Calculations on In2Cu2Au7 (space group Immm, orthorhombic) ((001)-plane biaxial strain: -1.5%) with r²SCAN yield a distance from In to its farthest first-shell neighbor of 3.220 Å and an out-of-plane strain ε⊥ for the (001) orientation of 1.930 %.